Formula, Space group, Method, Result
ReW2Ti, #216, r²SCAN, net magnetic moment 0.00 μB per formula unit
Lu2BaO4, #227, LDA, magnetic moment 0.00 μB/formula unit